DFT results

Q: What does r2SCAN+U+rVV10 give for Cu3PdCl8 (C2/m)?
A: The unit cell volume is 525.8 Å³ and the number of formula units Z is 2.

Task: estimate the HSE06+D3 result for C2HgN2Te2 (P21/c).
Answer: volume of the unit cell (Z = 2) 379.3 Å³

Task: estimate the r2SCAN meta-GGA result for Rb4TlZn3F12 (Im-3m).
Answer: cell volume 615.6 Å³ and number of atoms in the cell 40

Task: estimate the BEEF-vdW result for BeZn3Te4 (P-43m).
Answer: cell volume V 226.0 Å³, number of formula units Z 1 and volume per atom 28.25 Å³